r2SCAN+rVV10 predicts that CdGaSSb in R3m, rhombohedral has a net magnetic moment of 0.00 μB/formula unit.

r²SCAN gives Ti4NbCo5 in P4/mmm a net moment per formula unit of 4.46 μB.

r²SCAN gives Mo₂N₃Tc₃ in P-6m2, hexagonal a net magnetic moment of 0.00 μB per formula unit.

r2SCAN0 predicts that CsI₂LuO₁₂Pr₂ in P-3, trigonal (remark: 4f moments left out) has a total spin moment of 0.00 μB/formula unit.

r²SCAN predicts that greigite (Fe3S4) in Fd-3m has a total magnetic moment per formula unit of 3.98 μ_B.

PBEsol predicts that B2 RuAl in Pm-3m has a total magnetic moment of 0.00 μB per formula unit.

r²SCAN predicts that Fe₃RhTi₄ in P4/mmm, tetragonal has a total magnetic moment per formula unit of 1.01 μB.

PBEsol gives Fe₄HfRu in F-43m, cubic (remark: another spin order may be lower) a total spin moment of 8.25 μB/formula unit.

r²SCAN gives Ir₄MnSc₃ in P4/mmm, tetragonal a net magnetic moment of 0.00 μB per formula unit.

r2SCAN+rVV10 gives BrH₂I in Pmn2₁, orthorhombic a magnetic moment of 0.00 μB/formula unit.

r2SCAN+D4 gives AgBiI₄ in P2/m, monoclinic a total spin moment of 0.00 μB per formula unit.

r²SCAN predicts that Li6BaCa3P2N8 in P21/c has a net magnetic moment of 0.00 μB per formula unit.